Formula  Space group  Case  Functional  Result
Au4Co3  I4/mmm, #139  -  PBEsol+DMFT  largest local d moment surviving at long times in the paramagnet 1.702 μB; largest unscreened (instantaneous) d-shell local moment 1.888 μB
rhombohedral LaCuO3  -  under uniaxial strain of +2.4% in the [0001] direction, other dimensions fixed  PBEsol+DMFT  largest local d moment surviving at long times in the paramagnet 0.109 μB; largest unscreened (instantaneous) d-shell local moment 0.940 μB; quasiparticle mass enhancement 1/Z 1.326
V12CuGe3  Pmmm, #47  neutral vanadium vacancy defect (site 3 of 5), calculated in a cell of 32 atoms  PBEsol+DMFT  largest local d moment surviving at long times in the paramagnet 0.728 μB; largest unscreened (instantaneous) d-shell local moment 2.096 μB
Ni2PbPtO6  R3, #146  -  PBEsol+DMFT  largest local d moment surviving at long times in the paramagnet 1.815 μB; largest unscreened (instantaneous) d-shell local moment 1.877 μB
Co5PtCu  I4mm, #107  -  PBEsol+DMFT  largest local d moment surviving at long times in the paramagnet 1.163 μB; largest unscreened (instantaneous) d-shell local moment 1.707 μB; quasiparticle mass enhancement 1/Z 2.727
PbCu2O3  Pmmn, #59  -  PBEsol+DMFT  largest local d moment surviving at long times in the paramagnet 0.790 μB; largest unscreened (instantaneous) d-shell local moment 0.923 μB
Rh4Co5  I4/mmm, #139  Zn incorporated on the Co sublattice (next to 8 Co and 4 Rh), substitution level 1/15  PBEsol+DMFT  largest local d moment surviving at long times in the paramagnet 0.989 μB; largest unscreened (instantaneous) d-shell local moment 1.721 μB
rhombohedral BiFeO3  R3c  -  PBEsol+DMFT  largest local d moment surviving at long times in the paramagnet 4.687 μB; largest unscreened (instantaneous) d-shell local moment 4.715 μB
cobalt disilicide  I4/mcm, #140  -  PBEsol+DMFT  largest local d moment surviving at long times in the paramagnet 0.061 μB; largest unscreened (instantaneous) d-shell local moment 1.320 μB; quasiparticle mass enhancement 1/Z 1.155
NbPt2  Immm, #71  -0.8% (001) biaxial strain  PBEsol+DMFT  largest local d moment surviving at long times in the paramagnet 0.049 μB; largest unscreened (instantaneous) d-shell local moment 1.712 μB; quasiparticle mass enhancement 1/Z 1.057
Rh2AgSn4(10-11) slab  R-3m, #166  film thickness 10.9 Å  PBEsol+DMFT  largest local d moment surviving at long times in the paramagnet 0.063 μB; largest unscreened (instantaneous) d-shell local moment 1.126 μB; quasiparticle mass enhancement 1/Z 1.040
Ta5NbAs2P4  P1, #1  -  PBEsol+DMFT  largest local d moment surviving at long times in the paramagnet 0.015 μB; largest unscreened (instantaneous) d-shell local moment 1.717 μB; quasiparticle mass enhancement 1/Z 1.016
Sr2FeTaO6  P4/mmm, #123  +3% (001) biaxial strain  PBEsol+DMFT  largest local d moment surviving at long times in the paramagnet 4.652 μB; largest unscreened (instantaneous) d-shell local moment 4.684 μB
Sr3HfRu2O9  P-3m1, #164  -  PBEsol+DMFT  largest local d moment surviving at long times in the paramagnet 1.362 μB; largest unscreened (instantaneous) d-shell local moment 1.910 μB; quasiparticle mass enhancement 1/Z 2.980
HfCoPdIn  P4_2/mmc, #131  -  PBEsol+DMFT  largest local d moment surviving at long times in the paramagnet 0.605 μB; largest unscreened (instantaneous) d-shell local moment 1.513 μB; quasiparticle mass enhancement 1/Z 1.898
iron(II) tungstate  P-1, #2  lattice fixed to that of CuWO4  PBEsol+DMFT  largest local d moment surviving at long times in the paramagnet 3.801 μB; largest unscreened (instantaneous) d-shell local moment 3.832 μB
Ti2VPtN  P4/mmm, #123  -0.5% (110) biaxial strain  PBEsol+DMFT  largest local d moment surviving at long times in the paramagnet 0.661 μB; largest unscreened (instantaneous) d-shell local moment 1.957 μB; quasiparticle mass enhancement 1/Z 1.541